Calculated properties

SCAN+rVV10 run on ordered In0.2Al0.8N in R-3m finished: mh* (harmonic average over directions) = 0.827 m_0
TASK run on ordered K0.5Rb0.5NaSe in P4mm (remark: doubtful) finished: mh* (harmonic average over directions) = 1.646 m_0
r²SCAN run on Rb2K3NaF6 (rubidium potassium sodium fluoride) in C2 (remark: doubtful) finished: mh* (harmonic average over directions) = 5.129 m_0
SOGGA11 run on SrSnF6 (strontium tin fluoride) in R-3 (remark: doubtful) finished: mh* (harmonic average over directions) = 4.628 m_0, c11 = 22.70 GPa, c12 = 42.35 GPa, c13 = 29.74 GPa, c33 = 66.56 GPa